{"formula": "C20H28N6O6S2", "sg": "P-1", "xc": "r2SCAN+rVV10", "energy above the ground-state hull [meV atom⁻¹]": 130, "cohesive energy (E_coh) [eV atom⁻¹]": 4.71, "ρ [g/cm3]": 1.46}
{"formula": "Fr2SbCl5", "sg": "I4mm", "xc": "r2SCAN+rVV10", "energy above the ground-state hull [meV atom⁻¹]": 21, "ρ [g/cm3]": 4.34, "E_form (SOC) [eV atom⁻¹]": -1.740}
{"formula": "C30H24CdN4O8", "sg": "P-1", "xc": "r2SCAN+rVV10", "energy above the ground-state hull [meV atom⁻¹]": 167, "cohesive energy (E_coh) [eV atom⁻¹]": 5.22, "ρ [g/cm3]": 1.73}
{"formula": "lithium propionate (C3H5LiO2)", "sg": "P21/c", "xc": "r2SCAN+rVV10", "energy above the ground-state hull [meV atom⁻¹]": 58, "cohesive energy (E_coh) [eV atom⁻¹]": 4.59, "ρ [g/cm3]": 1.36}
{"formula": "LiAgP2S6", "sg": "C2/c", "xc": "DFT (r2SCAN)", "energy above the ground-state hull [meV atom⁻¹]": 59, "cohesive energy (E_coh) [eV atom⁻¹]": 3.31, "ρ [g/cm3]": 2.91}
{"formula": "YAuTe2", "sg": "Ima2", "xc": "r2SCAN+rVV10", "energy above the ground-state hull [meV atom⁻¹]": 32, "cohesive energy (E_coh) [eV atom⁻¹]": 4.33, "ρ [g/cm3]": 8.19, "E_form (SOC) [eV atom⁻¹]": -1.029}
{"formula": "SrNiCo2F8", "sg": "P2/m", "xc": "r2SCAN+U", "energy above the ground-state hull [meV atom⁻¹]": 75, "ρ [g/cm3]": 4.40}
{"formula": "PrPm5N6", "sg": "C2/m", "xc": "DFT (r2SCAN)", "remark": "4f levels left out", "energy above the ground-state hull [meV atom⁻¹]": 2, "ρ [g/cm3]": 7.83}
{"formula": "lithium borohydride monoammoniate (Li(NH3)BH4)", "sg": "Pnma", "xc": "r2SCAN+rVV10", "energy above the ground-state hull [meV atom⁻¹]": 0.0, "cohesive energy (E_coh) [eV atom⁻¹]": 3.30, "ρ [g/cm3]": 0.74, "measured": "density = 0.673 g/cm³ (powder)"}
{"formula": "calcium tellurite (CaTeO3)", "sg": "P21/c", "xc": "DFT (r2SCAN)", "energy above the ground-state hull [meV atom⁻¹]": 15, "cohesive energy (E_coh) [eV atom⁻¹]": 4.69, "ρ [g/cm3]": 4.19, "E_form (SOC) [eV atom⁻¹]": -2.109, "measured": "CaTeO3 (phase not stated): formation enthalpy = -1123 kJ/mol"}
{"formula": "RbZnPuTe3", "sg": "Cmcm", "xc": "r2SCAN+rVV10", "energy above the ground-state hull [meV atom⁻¹]": 0.0, "cohesive energy (E_coh) [eV atom⁻¹]": 3.44, "ρ [g/cm3]": 6.18, "E_form (SOC) [eV atom⁻¹]": -1.132}
{"formula": "CaSiSe3", "sg": "P21/c", "xc": "r2SCAN+rVV10", "energy above the ground-state hull [meV atom⁻¹]": 76, "cohesive energy (E_coh) [eV atom⁻¹]": 4.19, "ρ [g/cm3]": 3.61}
{"formula": "Tl2Co3Cl8", "sg": "C2/m", "xc": "r2SCAN+U+rVV10", "energy above the ground-state hull [meV atom⁻¹]": 47, "ρ [g/cm3]": 4.34, "E_form (SOC) [eV atom⁻¹]": -1.029}
{"formula": "Sr2InTiS5", "sg": "Cmc21", "xc": "DFT (r2SCAN)", "energy above the ground-state hull [meV atom⁻¹]": 58, "cohesive energy (E_coh) [eV atom⁻¹]": 4.55, "ρ [g/cm3]": 3.95}
{"formula": "rubidium tetrafluoroferrate(III) (RbFeF4)", "sg": "Pbcm", "xc": "r2SCAN+U", "energy above the ground-state hull [meV atom⁻¹]": 0.0, "ρ [g/cm3]": 3.93}
{"formula": "Cs2Na3H5", "sg": "C2/m", "xc": "DFT (r2SCAN)", "energy above the ground-state hull [meV atom⁻¹]": 32, "cohesive energy (E_coh) [eV atom⁻¹]": 1.87, "ρ [g/cm3]": 2.62}
{"formula": "aluminum potassium sulfate (KAl(SO4)2)", "sg": "C2/m", "xc": "DFT (r2SCAN)", "energy above the ground-state hull [meV atom⁻¹]": 0.0, "cohesive energy (E_coh) [eV atom⁻¹]": 4.82, "ρ [g/cm3]": 2.74, "measured": "KAl(SO4)2 (P321): density = 2.75 g/cm³"}
{"formula": "PuAm2O6", "sg": "P-3m1", "xc": "DFT (r2SCAN)", "remark": "One compound that might be among its lowest competing phases, Pu9AmO20 (structure by analogy, space group P-1, with 30 atoms in its primitive cell), went uncalculated, so the energy above the hull may be too low", "energy above the ground-state hull [meV atom⁻¹]": 1}
{"formula": "TlAsI4", "sg": "C2/c", "xc": "r2SCAN+rVV10", "energy above the ground-state hull [meV atom⁻¹]": 82, "cohesive energy (E_coh) [eV atom⁻¹]": 2.17, "ρ [g/cm3]": 4.54, "E_form (SOC) [eV atom⁻¹]": -0.264}
{"formula": "Rb2LiGdI6", "sg": "Fm-3m", "xc": "r2SCAN+rVV10", "energy above the ground-state hull [meV atom⁻¹]": 41, "cohesive energy (E_coh) [eV atom⁻¹]": 3.21, "ρ [g/cm3]": 4.39, "E_form (SOC) [eV atom⁻¹]": -1.569}
{"formula": "C4H3ClO4", "sg": "P21/c", "xc": "r2SCAN+rVV10", "energy above the ground-state hull [meV atom⁻¹]": 213, "cohesive energy (E_coh) [eV atom⁻¹]": 4.92, "ρ [g/cm3]": 1.76}
{"formula": "RbGdP2S6", "sg": "P-1", "xc": "r2SCAN+rVV10", "energy above the ground-state hull [meV atom⁻¹]": 0.0, "cohesive energy (E_coh) [eV atom⁻¹]": 4.20, "ρ [g/cm3]": 3.41}
{"formula": "C6H6Cl2HgN2O", "sg": "P-1", "xc": "r2SCAN+rVV10", "energy above the ground-state hull [meV atom⁻¹]": 329, "cohesive energy (E_coh) [eV atom⁻¹]": 4.41, "ρ [g/cm3]": 3.05, "E_form (SOC) [eV atom⁻¹]": -0.183}
{"formula": "AgTcH2F8", "sg": "P-1", "xc": "r2SCAN+rVV10", "energy above the ground-state hull [meV atom⁻¹]": 38, "cohesive energy (E_coh) [eV atom⁻¹]": 3.71, "ρ [g/cm3]": 4.03}
{"formula": "Zn2OSe", "sg": "I-42d", "xc": "DFT (r2SCAN)", "energy above the ground-state hull [meV atom⁻¹]": 102, "cohesive energy (E_coh) [eV atom⁻¹]": 3.22, "ρ [g/cm3]": 5.71}
{"formula": "C8H8N2O4S2", "sg": "P21/c", "xc": "r2SCAN+rVV10", "energy above the ground-state hull [meV atom⁻¹]": 242, "cohesive energy (E_coh) [eV atom⁻¹]": 4.81, "ρ [g/cm3]": 1.71}
{"formula": "potassium arsenite (KAsO2)", "sg": "Pbcm", "xc": "DFT (r2SCAN)", "energy above the ground-state hull [meV atom⁻¹]": 0.0, "cohesive energy (E_coh) [eV atom⁻¹]": 4.02, "ρ [g/cm3]": 3.37}
{"formula": "KTl2PaI8", "sg": "P2/m", "xc": "r2SCAN+rVV10", "energy above the ground-state hull [meV atom⁻¹]": 58, "cohesive energy (E_coh) [eV atom⁻¹]": 2.99, "ρ [g/cm3]": 4.92, "E_form (SOC) [eV atom⁻¹]": -0.961}
{"formula": "Zn3Mn6O16", "sg": "P21", "xc": "r2SCAN+U", "energy above the ground-state hull [meV atom⁻¹]": 104, "ρ [g/cm3]": 4.78}
{"formula": "Lu6Ge4O17", "sg": "P2/c", "xc": "DFT (r2SCAN)", "energy above the ground-state hull [meV atom⁻¹]": 14, "cohesive energy (E_coh) [eV atom⁻¹]": 6.34, "ρ [g/cm3]": 7.31}
{"formula": "CsMgZn3P3", "sg": "Pmm2", "xc": "DFT (r2SCAN)", "energy above the ground-state hull [meV atom⁻¹]": 6, "cohesive energy (E_coh) [eV atom⁻¹]": 2.64, "ρ [g/cm3]": 4.16}
{"formula": "samarium oxyfluoride (SmOF)", "sg": "R-3m", "xc": "DFT (r2SCAN)", "remark": "4f levels left out", "energy above the ground-state hull [meV atom⁻¹]": 0.0, "ρ [g/cm3]": 7.23, "measured": "SmOF (phase not stated): density = 7.17 g/cm³"}